First-principles data

crystal & functional & remark & result \\
\hline
amorphous Si$_{86}$C$_{14}$ (mass density 2.431 g cm⁻³) & r2SCAN+rVV10 & a learned potential made the glass & harmonic vibrational heat capacity per unit mass at 500 K 0.866 J/g·K; harmonic vibrational heat capacity per unit mass at 600 K 0.894 J/g·K \\
amorphous Hf$_{0.73}$Lu$_{0.16}$Al$_{0.11}$O$_{0.75}$N$_{0.75}$ & r2SCAN+rVV10 & a learned potential made the glass & harmonic vibrational heat capacity per unit mass at 100 K 0.112 J/g·K; harmonic vibrational heat capacity per unit mass at 150 K 0.162 J/g·K; harmonic vibrational heat capacity per unit mass at 200 K 0.202 J/g·K; harmonic vibrational heat capacity per unit mass at 250 K 0.232 J/g·K; harmonic vibrational heat capacity per unit mass at 300 K 0.255 J/g·K; harmonic vibrational heat capacity per unit mass at 400 K 0.284 J/g·K \\
amorphous Ge$_{22}$As$_{47}$Se$_{31}$ (at.%) & r2SCAN+rVV10 & a learned potential made the glass & harmonic vibrational heat capacity per unit mass at 100 K 0.221 J/g·K; harmonic vibrational heat capacity per unit mass at 150 K 0.269 J/g·K; harmonic vibrational heat capacity per unit mass at 200 K 0.292 J/g·K; harmonic vibrational heat capacity per unit mass at 250 K 0.305 J/g·K; harmonic vibrational heat capacity per unit mass at 300 K 0.312 J/g·K; harmonic vibrational heat capacity per unit mass at 400 K 0.319 J/g·K \\
amorphous (Al$_2$O$_3$)$_{0.212}$(TiO$_2$)$_{0.329}$(B$_2$O$_3$)$_{0.158}$(SiO$_2$)$_{0.301}$ & r2SCAN+rVV10 & a learned potential made the glass & harmonic vibrational heat capacity per unit mass at 100 K 0.271 J/g·K; harmonic vibrational heat capacity per unit mass at 150 K 0.427 J/g·K; harmonic vibrational heat capacity per unit mass at 200 K 0.557 J/g·K; harmonic vibrational heat capacity per unit mass at 250 K 0.665 J/g·K; harmonic vibrational heat capacity per unit mass at 300 K 0.754 J/g·K; harmonic vibrational heat capacity per unit mass at 400 K 0.884 J/g·K \\
amorphous (ZrO$_2$)$_{0.374}$(La$_2$O$_3$)$_{0.07}$(TeO$_2$)$_{0.556}$ & r2SCAN+rVV10 & a learned potential made the glass & harmonic vibrational heat capacity per unit mass at 100 K 0.180 J/g·K; harmonic vibrational heat capacity per unit mass at 150 K 0.257 J/g·K; harmonic vibrational heat capacity per unit mass at 200 K 0.315 J/g·K; harmonic vibrational heat capacity per unit mass at 250 K 0.357 J/g·K; harmonic vibrational heat capacity per unit mass at 300 K 0.388 J/g·K; harmonic vibrational heat capacity per unit mass at 400 K 0.427 J/g·K \\
amorphous (SnO$_2$)$_{0.734}$(Ga$_2$O$_3$)$_{0.139}$(Al$_2$O$_3$)$_{0.127}$ & r2SCAN+rVV10 & a learned potential made the glass & harmonic vibrational heat capacity per unit mass at 100 K 0.166 J/g·K; harmonic vibrational heat capacity per unit mass at 150 K 0.257 J/g·K; harmonic vibrational heat capacity per unit mass at 200 K 0.330 J/g·K; harmonic vibrational heat capacity per unit mass at 250 K 0.387 J/g·K; harmonic vibrational heat capacity per unit mass at 300 K 0.430 J/g·K; harmonic vibrational heat capacity per unit mass at 400 K 0.485 J/g·K \\
amorphous (Nb$_2$O$_5$)$_{0.435}$(La$_2$O$_3$)$_{0.304}$(HfO$_2$)$_{0.261}$ & r2SCAN+rVV10 & a learned potential made the glass & harmonic vibrational heat capacity per unit mass at 100 K 0.171 J/g·K; harmonic vibrational heat capacity per unit mass at 150 K 0.249 J/g·K; harmonic vibrational heat capacity per unit mass at 200 K 0.307 J/g·K; harmonic vibrational heat capacity per unit mass at 250 K 0.350 J/g·K; harmonic vibrational heat capacity per unit mass at 300 K 0.381 J/g·K; harmonic vibrational heat capacity per unit mass at 400 K 0.421 J/g·K \\
amorphous Cu$_{66}$Ni$_{19}$P$_{15}$ (at.%) & r²SCAN & a learned potential made the glass & harmonic vibrational heat capacity per unit mass at 100 K 0.260 J/g·K; harmonic vibrational heat capacity per unit mass at 150 K 0.332 J/g·K; harmonic vibrational heat capacity per unit mass at 200 K 0.369 J/g·K; harmonic vibrational heat capacity per unit mass at 250 K 0.389 J/g·K; harmonic vibrational heat capacity per unit mass at 300 K 0.401 J/g·K; harmonic vibrational heat capacity per unit mass at 400 K 0.414 J/g·K \\
amorphous Zr$_{75}$Ni$_{25}$ & r²SCAN & a learned potential made the glass & harmonic vibrational heat capacity per unit mass at 500 K 0.296 J/g·K; harmonic vibrational heat capacity per unit mass at 600 K 0.297 J/g·K \\
amorphous Si$_{20}$Sb$_{28}$Te$_{30}$Se$_{22}$ (at.%) & r2SCAN+rVV10 & a learned potential made the glass & harmonic vibrational heat capacity per unit mass at 500 K 0.255 J/g·K; harmonic vibrational heat capacity per unit mass at 600 K 0.257 J/g·K \\